Calculated properties

## Ga₂Al₂N₃As in Cm, no. 8
LDA results
volume: 13.2 Å³/atom

## Pt6Cu5B in Immm
r²SCAN results
volume: 13.0 Å³/atom